Calculated properties

## bixbyite In2O3, S_O center
HSE06 results
remark: the host may rearrange around S_O(+6); S_O(+6) may not be converged
total spin moment for q = +6: 0 μ_B